Calculations on RuCu2Zn8 (C2/m) with DFT-r2SCAN yield an E_hull of 55 meV atom⁻¹, an atomisation energy per atom of 2.44 eV/atom, a DOS at the Fermi level of 0.26 per eV per atom, an unrenormalised electronic heat capacity coefficient of 6.8 mJ/(mol K²) and a ρ of 8.56 g/cm^3.
With DFT-r2SCAN, we obtain for Ni2 P2 V1 (P-3m1, trigonal) an E_hull of 68 meV atom⁻¹, an atomisation energy per atom of 4.78 eV/atom, a DOS at the Fermi level of 0.73 per eV per atom, an unrenormalised electronic heat capacity coefficient of 8.60 mJ/(mol K²) and a ρ of 5.98 g/cm^3.
Calculations on Sc2CrGaC (P4/mmm) with DFT-r2SCAN yield an E_hull of 45 meV atom⁻¹, an atomisation energy per atom of 4.95 eV/atom, a DOS at the Fermi level of 0.44 per eV per atom, an unrenormalised electronic heat capacity coefficient of 5.20 mJ/(mol K²) and a ρ of 4.65 g/cm^3.
With DFT-r2SCAN, we obtain for Y2PtAg (P21/m) an E_hull of 0.0 meV atom⁻¹, an atomisation energy per atom of 5.05 eV/atom, a DOS at the Fermi level of 0.59 per eV per atom, an unrenormalised electronic heat capacity coefficient of 5.56 mJ/(mol K²), a ρ of 8.59 g/cm^3 and a SOC-corrected formation energy of -0.842 eV/atom.
With DFT-r2SCAN, we obtain for As1 F3 Ga1 H2 O4 Rb1 (C2/c, monoclinic) a phonon entropy at 50 K of 34 J/(mol K), a phonon entropy at 100 K of 86 J/(mol K), a phonon entropy at 200 K of 182 J/(mol K), a phonon entropy at 298 K of 258 J/(mol K), a phonon entropy at 600 K of 420 J/(mol K) and a phonon entropy at 1000 K of 556 J/(mol K).
Calculations on Cu4Al(s) with DFT-r2SCAN yield a relative volume change upon formation from the pure elements of -1.20 %, a formation enthalpy of -60.0 kJ/mol and an energy with respect to the most stable combination of other phases of 18.0 kJ/mol.
Calculations on Ge1 Ni1 Rh2 (Fm-3m, cubic) with PBEsol+DMFT yield an electronic specific heat coefficient Cel/T of 31.508 mJ/(mol K²).
With DFT-r2SCAN, we obtain for Al1 Ca1 O6 Sc1 Si1 (P21/c, monoclinic) a phonon entropy at 50 K of 5 J/(mol K), a phonon entropy at 100 K of 28 J/(mol K), a phonon entropy at 200 K of 92 J/(mol K), a phonon entropy at 298 K of 152 J/(mol K), a phonon entropy at 600 K of 292 J/(mol K) and a phonon entropy at 1000 K of 410 J/(mol K).
Calculations on B2 Ba1 O6 Zn2 (P-1, triclinic) with DFT-r2SCAN yield a heat capacity Cv at 50 K of 50 J/(mol K), a heat capacity Cv at 100 K of 97 J/(mol K), a heat capacity Cv at 200 K of 152 J/(mol K), a heat capacity Cv at 298 K of 186 J/(mol K), a heat capacity Cv at 600 K of 238 J/(mol K) and a heat capacity Cv at 1000 K of 258 J/(mol K).
Calculations on S1 Se1 Y1 (I4/mmm, tetragonal) with DFT-r2SCAN yield an E_hull of 97 meV atom⁻¹, an atomisation energy per atom of 5.05 eV/atom, a DOS at the Fermi level of 0.15 per eV per atom, an unrenormalised electronic heat capacity coefficient of 1.08 mJ/(mol K²) and a ρ of 5.17 g/cm^3.
With DFT-r2SCAN, we obtain for Cd1 Co1 Ho4 (F-43m, cubic) an E_hull of 0.0 meV atom⁻¹, a DOS at the Fermi level of 0.77 per eV per atom, an unrenormalised electronic heat capacity coefficient of 10.80 mJ/(mol K²) and a ρ of 9.46 g/cm^3.
Calculations on monoclinic ReO2 (P21/c, monoclinic) with DFT-r2SCAN yield an E_hull of 86 meV atom⁻¹, an atomisation energy per atom of 5.97 eV/atom, a DOS at the Fermi level of 0.09 per eV per atom, an unrenormalised electronic heat capacity coefficient of 0.63 mJ/(mol K²), a ρ of 11.14 g/cm^3 and a SOC-corrected formation energy of -1.539 eV/atom. As measured, it has a density of 11.4 g/cm³ (distorted rutile) and a formation enthalpy of -432.6 kJ/mol, or -1.495 eV/atom (monoclinic, 298 K).
With DFT-r2SCAN, we obtain for Ti3CuZn12 (P4/mmm) an E_hull of 13 meV atom⁻¹, an atomisation energy per atom of 2.41 eV/atom, a DOS at the Fermi level of 0.43 per eV per atom, an unrenormalised electronic heat capacity coefficient of 16.2 mJ/(mol K²) and a ρ of 7.24 g/cm^3.
Calculations on Fe4 Nd1 Sb12 (Im-3, cubic) with DFT-r2SCAN yield an E_hull of 63 meV atom⁻¹, a DOS at the Fermi level of 0.21 per eV per atom, an unrenormalised electronic heat capacity coefficient of 8.5 mJ/(mol K²), a ρ of 7.86 g/cm^3 and a μ_net without 4f moments of 0.00 μB per formula unit.
Calculations on Ge1 Ni4 Zn3 (I4/mmm, tetragonal) with DFT-r2SCAN yield an E_hull of 17 meV atom⁻¹, an atomisation energy per atom of 3.60 eV/atom, a DOS at the Fermi level of 0.57 per eV per atom, an unrenormalised electronic heat capacity coefficient of 10.80 mJ/(mol K²) and a ρ of 8.93 g/cm^3.
With PBEsol+DMFT, we obtain for ZrRu2Si2 (I4/mmm) an electronic specific heat coefficient Cel/T of 4.250 mJ/(mol K²).